Calculated properties

| Crystal | Symmetry | System | Method | Calculated gap between filled and empty levels [eV] |
|---|---|---|---|---|
| Al3GaB2As6 | P3m1 | substitutional Sn impurity at the As site (site 6 of 6), on 1 of 18 sublattice sites | HSE06 | 0.000 |
| Sn4S6SeTe | Cm | neutral antisite Se on the S sublattice (site 1 of 4), supercell size: 24 atoms | LDA | 0.188 |